Simulation summary

With Boltzmann equation in r2SCAN, we obtain for Ba6ThO8 in Fm-3m a wave-like tunneling fraction of the lattice thermal conductivity at 300 K from the Boltzmann transport equation with r2SCAN of 23.78 %, a max/min LTC anisotropy at 300 K (DFT-r2SCAN + BTE) of 1.00, a lattice thermal conductivity along the least conductive direction at 300 K (BTE, r2SCAN) of 1.60 W m⁻¹ K⁻¹, a mean relative phonon linewidth at 300 K (BTE, r2SCAN) of 7.89 % and an orientationally averaged κ_lat at 300 K from r2SCAN of 1.6 W m⁻¹ K⁻¹.

Calculations on AgGaTeSe in I212121 with Boltzmann equation in r2SCAN+rVV10 yield a wave-like tunneling fraction of the lattice thermal conductivity at 300 K from the Boltzmann transport equation with r2SCAN of 20.31 %, a max/min LTC anisotropy at 300 K (DFT-r2SCAN + BTE) of 1.11, a lattice thermal conductivity along the least conductive direction at 300 K (BTE, r2SCAN) of 0.58 W m⁻¹ K⁻¹, a mean relative phonon linewidth at 300 K (BTE, r2SCAN) of 5.84 % and an orientation-averaged phonon thermal conductivity at 300 K from r²SCAN Boltzmann transport calculations of 0.60 W m⁻¹ K⁻¹.

Calculations on SrBe3O4 in P-62c with Boltzmann equation in r2SCAN yield a wave-like tunneling fraction of the lattice thermal conductivity at 300 K from the Boltzmann transport equation with r2SCAN of 5.13 %, a κph anisotropy (most conductive over least conductive direction) at T = 300 K in r2SCAN of 1.05, a r2SCAN phonon thermal conductivity κph in the direction of poorest heat conduction at 300 K of 9.04 W m⁻¹ K⁻¹, a mean relative phonon linewidth at 300 K (r2SCAN) of 1.8 % and an orientation-averaged phonon thermal conductivity at 300 K from r²SCAN Boltzmann transport calculations of 9.31 W m⁻¹ K⁻¹.

With Boltzmann equation in r2SCAN, we obtain for ThNF in R-3m a wave-like tunneling fraction of the lattice thermal conductivity at 300 K from the Boltzmann transport equation with r2SCAN of 1.85 %, a max/min LTC anisotropy at 300 K (DFT-r2SCAN + BTE) of 2.20, a lattice thermal conductivity along the least conductive direction at 300 K (BTE, r2SCAN) of 4.70 W m⁻¹ K⁻¹, a mean relative phonon linewidth at 300 K (BTE, r2SCAN) of 1.63 % and an orientationally averaged κ_lat at 300 K from r2SCAN of 8.47 W m⁻¹ K⁻¹.

With Boltzmann equation in r2SCAN, we obtain for NaTaO2 in P63/mmc a wave-like tunneling fraction of the lattice thermal conductivity at 300 K from the Boltzmann transport equation with r2SCAN of 0.00 %, a max/min LTC anisotropy at 300 K (DFT-r2SCAN + BTE) of 11.63, a lattice thermal conductivity along the least conductive direction at 300 K (BTE, r2SCAN) of 5.60 W m⁻¹ K⁻¹, a mean relative phonon linewidth at 300 K (BTE, r2SCAN) of 0.90 % and an orientationally averaged κ_lat at 300 K from r2SCAN of 45.3 W m⁻¹ K⁻¹.